DFT results

[r2SCAN+U] hexagonal Ni₆FeO₇ (P6₃/mmc, no. 194): energy of the lowest non-altermagnetic order relative to the lowest altermagnetic order = -49.7 meV per magnetic atom
[r2SCAN+U] CeMnCl6 (P42nm): energy of the lowest non-altermagnetic order relative to the lowest altermagnetic order = -1.1 meV per magnetic atom